crystal & space group & method & antiferromagnetic ordering temperature [K] & T_MFA [K] & ΘCW [K] & spin-wave bandwidth [meV] & maximum magnon velocity [km s⁻¹] & magnon velocity (minimum) [km s⁻¹] \\
\hline
C₈H₁₂FeN₂O₄S & Pmc2₁, orthorhombic & r2SCAN+rVV10 & 5.4 & 9.5 & -6.8 & 1.4 & 0.68 & 0.24 \\